Computed values

| compound | symmetry | system | theory | remark | result | experiment |
|---|---|---|---|---|---|---|
| NaZn2BO4 | I-42m | - | r2SCAN | - | Zn NQCC (absolute value) 16.6 MHz; highest Zn NQR frequency 4.98 MHz; EFG V_zz (B) 0.014 ×10²¹ V/m²; η of the EFG at B 0.00; B NQCC (absolute value) 0.014 MHz; highest B NQR frequency 0.007 MHz | - |
| Ag2HgGeTe2S2 | C2 | F at the S position (F_{S}), growth conditions most conducive to defect formation | r2SCAN+rVV10 with HSE06 band edges | - | defect formation energy E^f for a mid-gap Fermi level 0.80 eV | - |
| (0001)-oriented TlScS2 surface | P63/mmc | - | r2SCAN | may be polar | surface energy γ 0.80 J m⁻² | - |
| Ge2SbO6 | P42/mnm | - | r2SCAN+rVV10, from the optical spectrum | - | intraband plasma frequency 2.68 eV | - |
| Sc2SbS | Pnma | S migration by the vacancy mechanism, path: the easiest | r2SCAN on a learned potential's paths | - | E_mig 2.75 eV | - |
| (1 0 1)-oriented tetragonal YOF surface | - | - | band alignment in G0W0 (on r2SCAN's bands) | - | IP (G0W0, most stable surface) 7.82 eV; surface one-shot GW electron affinity at the most stable facet 0.45 eV | - |
| Cd3SiS2F6 | P-3m1 | - | HSE06+BSE | - | 589 nm refractive index with excitonic contributions included 2.064 | - |
| rutile TiO2 | P42/mnm | F on O's site next to a vacancy of Ti | HSE06 | sensitive to the host's soft mode; F_O–v_Ti can rearrange into a lower defect; shallow levels aren't counted | lowest charge at which the defect is stable -3 e | - |
| HgZn3Se2Te2 | R3m | - | SCAN+rVV10 | - | average volume per atom 26.5 Å^3/atom | - |
| Ba2Pd4GaSb3 | P-4m2 | - | r2SCAN | - | E_f -0.84 eV per atom | - |
| Cs3La3PuTe8 | R-3m | - | r2SCAN+rVV10 | - | energy above the ground-state hull 57 meV/atom; atomisation energy per atom 4.18 eV per atom; crystal density 5.14 g/cm³; DFT+SOC formation energy -1.598 eV per atom | - |
| LiIn | Pm-3m | - | r2SCAN | - | incompressibility 36 GPa | bulk modulus = 46 GPa (β-brass type, high-pressure phase, zero-pressure value from fit) |
| Na2InBiI6 | R3 | +1% biaxial strain in the (0001) plane, other dimensions held | B3PW91 | - | theoretical minimum vertical band gap 2.729 eV | - |
| K3YTa2O8 | P-3m1 | - | r2SCAN | - | E_f -2.90 eV per atom | - |
| FrKF4 | C2/c | - | r2SCAN | - | m_h* (∥ b) 15 mₑ; effective mass of holes at 19° to the c-axis 42 mₑ | - |
| Bi2ZnO4 | C2/m | - | HSE06 | - | theoretical bandgap 2.91 eV | - |
| CsNa2Cl3·2H2O | C2/c | electron carriers | r2SCAN + SOC | - | maximum power factor divided by relaxation time at 300 K 2.7 ×10¹⁰ W/(m K² s); maximum power factor divided by relaxation time at 600 K 7.5 ×10¹⁰ W/(m K² s); maximum power factor divided by relaxation time at 900 K 14 ×10¹⁰ W/(m K² s) | - |
| Li2SrHgF8 | P-1 | - | r2SCAN | - | electron effective mass at 20° from [10−1] 7.8 mₑ; effective electron mass along a direction 14° from [010] 24 mₑ | - |
| (0 1 0)-oriented Ca3Pd7Si4 surface | C2/m | Ca3Pd7Si4-terminated, with Ca3Pd7Si4 beneath | r2SCAN | - | surface energy γ 1.26 J m⁻² | - |
| CaPt4O8 | R-3m | - | MS0 | doubtful: it includes the strain energy of another functional's geometry | E_f -0.78 eV per atom | - |
| R-Nb2O5 | - | O self-interstitial (O_{i}) | HSE06 | - | transition level ε(3+/2+) measured from the VBM 0.91 eV; transition level ε(3+/2+) measured down from the CBM 2.90 eV; transition level ε(2+/0) measured from the VBM 1.12 eV; transition level ε(2+/0) measured down from the CBM 2.70 eV; transition level ε(0/2-) measured from the VBM 2.12 eV; transition level ε(0/2-) measured down from the CBM 1.70 eV | - |
| Cr3SiB4 | Pmmm | - | r2SCAN | - | largest sphere-integrated spin magnetisation 1.62 Bohr magnetons | - |
| NaZnPO4 | P21/c | interstitial Na | r2SCAN with HSE06 band edges | further charges may be stable | 0–0 transition energy for hole capture starting from charge state 0 5.09 eV; relaxation energy for hole capture in charge state 0 2.14 eV; average vibrational quantum for hole capture by a center of charge 0 51 meV; lower bound on the HR factor for hole capture at charge 0 41.9; classical barrier ΔE_b for non-radiative hole capture in the 0 charge state 1.01 eV; E_em (radiative h⁺ capture, initial charge 0) 2.95 eV | - |
| Cd(NO3)2·4H2O | Fdd2 | - | r2SCAN+rVV10 | - | N 2p orbital occupancy per atom 1.8; occupied N 2p band center relative to the valence band maximum -7.58 eV; H 1s orbital occupancy per atom 0.4; occupied H 1s band center relative to the valence band maximum -6.91 eV; Cd 4d orbital occupancy per atom 10; occupied Cd 4d band center relative to the valence band maximum -5.81 eV | - |